First-principles data

type-I clathrate K4Si23 | r2SCAN, quasi-harmonic to first order, at constant pressure, with the electrons' part, if any | heat capacity at constant pressure at 300 K by r2SCAN: 589 J/(mol K) [experiment: heat capacity 1159.6 J/(mol K) for K8Si46 (type-I clathrate, 298 K)]
Ti2Mn3Fe (space group R-3m), on the lattice of Sc2Mn3Fe | PBEsol+DMFT | electronic heat capacity coefficient γ: 53.508 mJ/(mol K²)
SrCr2SnO6 (space group R3) | r2SCAN+U | isochoric heat capacity (50 K): 21 J/(mol K) | isochoric heat capacity (100 K): 66 J/(mol K) | isochoric heat capacity (200 K): 146 J/(mol K) | isochoric heat capacity (298 K): 189 J/(mol K) | isochoric heat capacity (600 K): 231 J/(mol K) | isochoric heat capacity (1000 K): 243 J/(mol K)
FeCoNi3 (space group R3m), at 16 GPa | PBEsol+DMFT | electronic heat capacity coefficient γ: 67.30 mJ/(mol K²)
Ag2BiGeTe4 (space group I-42m) | r2SCAN+rVV10 | energy above hull: 135 meV/atom | cohesive energy: 2.88 eV/atom | states at Fermi level: 0.30 per eV per atom | unenhanced Sommerfeld coefficient: 5.68 mJ/(mol K²) | density: 6.28 g/cm³ | formation energy with spin-orbit coupling: -0.011 eV/atom
Y2TiPt3Ge4 (space group P-4m2) | r2SCAN | energy above hull: 102 meV/atom | cohesive energy: 5.48 eV/atom | states at Fermi level: 0.36 per eV per atom | unenhanced Sommerfeld coefficient: 8.4 mJ/(mol K²) | density: 9.84 g/cm³ | formation energy with spin-orbit coupling: -0.928 eV/atom
ScFe4Al8 (space group I4/mmm) | r2SCAN | energy above hull: 0.0 meV/atom | cohesive energy: 4.33 eV/atom | states at Fermi level: 0.45 per eV per atom | unenhanced Sommerfeld coefficient: 13.7 mJ/(mol K²) | density: 4.37 g/cm³
BaAgAuGeSe4 (space group C2) | r2SCAN+rVV10 | isochoric heat capacity (50 K): 97.6 J/(mol K) | isochoric heat capacity (100 K): 150.4 J/(mol K) | isochoric heat capacity (200 K): 183.2 J/(mol K) | isochoric heat capacity (298 K): 192.0 J/(mol K) | isochoric heat capacity (600 K): 197.6 J/(mol K) | isochoric heat capacity (1000 K): 199.2 J/(mol K)